Sn2OF2 (C2/m) | r2SCAN and r2SCAN+rVV10 | ω$_{LO}$,max: 639 cm-1
SrPt4As6 (C2/c) | DFT-r2SCAN | ω$_{LO}$,max: 269 cm-1
Ca$_{3}$Al$_{2}$P$_{4}$ (Pnnm) | DFT-r2SCAN | ω$_{LO}$,max: 447 cm-1